{"formula": "EuSn3I8", "sg": "R-3m, rhombohedral", "case": "Mössbauer hyperfine parameters of 119Sn", "xc": "r2SCAN+rVV10", "mean isomer shift against CaSnO3 or SnO2 [mm/s]": 4.06}
{"formula": "La2ZnSn2", "sg": "C2/m, monoclinic", "case": "Mössbauer hyperfine parameters of 119Sn", "xc": "r²SCAN", "mean isomer shift against CaSnO3 or SnO2 [mm/s]": 1.89}
{"formula": "Sn2Ge2O7", "sg": "P-1, triclinic", "case": "Mössbauer hyperfine parameters of 119Sn", "xc": "r²SCAN", "mean isomer shift against CaSnO3 or SnO2 [mm/s]": 1.91}
{"formula": "Sn4SbSe7", "sg": "Cm, monoclinic", "case": "Mössbauer hyperfine parameters of 119Sn", "xc": "r2SCAN+rVV10", "mean isomer shift against CaSnO3 or SnO2 [mm/s]": 2.83}
{"formula": "In2Sn5", "sg": "Immm, orthorhombic", "case": "Mössbauer hyperfine parameters of 119Sn", "xc": "r²SCAN", "mean isomer shift against CaSnO3 or SnO2 [mm/s]": 2.78}
{"formula": "ScMn6Sn4Ge2", "sg": "Amm2, orthorhombic", "case": "Mössbauer hyperfine parameters of 119Sn", "xc": "r²SCAN", "mean isomer shift against CaSnO3 or SnO2 [mm/s]": 1.81}
{"formula": "Sn4(PO4)3", "sg": "R3c, rhombohedral", "case": "Mössbauer hyperfine parameters of 119Sn", "xc": "r²SCAN", "mean isomer shift against CaSnO3 or SnO2 [mm/s]": 2.56}
{"formula": "Au4Sn3Bi", "sg": "Cmmm, orthorhombic", "case": "Mössbauer hyperfine parameters of 119Sn", "xc": "r²SCAN", "mean isomer shift against CaSnO3 or SnO2 [mm/s]": 2.40}
{"formula": "LaPdSn2", "sg": "P21/m", "case": "119Sn Mössbauer spectrum", "xc": "r²SCAN", "mean isomer shift against CaSnO3 or SnO2 [mm/s]": 1.86}
{"formula": "Mg2Ni3Sn2", "sg": "R3m, rhombohedral", "case": "Mössbauer hyperfine parameters of 119Sn", "xc": "r²SCAN", "mean isomer shift against CaSnO3 or SnO2 [mm/s]": 1.54}
{"formula": "MgCo2Sn4", "sg": "R-3m, rhombohedral", "case": "Mössbauer hyperfine parameters of 119Sn", "xc": "r²SCAN", "mean isomer shift against CaSnO3 or SnO2 [mm/s]": 1.79}